ScCrV2O6 in P1; r2SCAN+U; CV,m at 50 K: 11 J/(mol K); CV,m at 100 K: 53 J/(mol K); CV,m at 200 K: 138 J/(mol K); CV,m at 298 K: 185 J/(mol K); CV,m at 600 K: 230 J/(mol K); CV,m at 1000 K: 242 J/(mol K)
YScZn2 in P4/mmm; r2SCAN; distance to the convex hull: 4 meV per atom; atomisation energy per atom: 3.16 eV atom⁻¹; D(EF): 0.79 per eV per atom; Sommerfeld constant without mass enhancement: 7.44 mJ/(mol K²); D_calc: 5.37 g cm⁻³
K3ErOs2O9 in P-3m1; r2SCAN; distance to the convex hull: 0.0 meV per atom; D(EF): 0.27 per eV per atom; Sommerfeld constant without mass enhancement: 9.4 mJ/(mol K²); D_calc: 6.94 g cm⁻³; total mag. moment w/o 4f contribution: 0.00 μB per formula unit; formation energy with SOC: -1.931 eV atom⁻¹
YBO3 in R-3c; a learned potential, quasi-harmonic to first order, at constant pressure, without any electrons' part, on a structure that the potential relaxed and DFT didn't; Cp at 300 K (MLIP): 81.0 J/(mol K)